DFT-PBE gives La2Mn2GaGe3 (I-4m2) a cell volume V of 661.8 Å³ and a number of formula units Z of 4.